We ran r²SCAN+U on the sodium manganese chromium oxide NaMnCrO₄ [No. 74] and found that its cell volume V is 305.2 Å³ and its number of formula units Z is 4.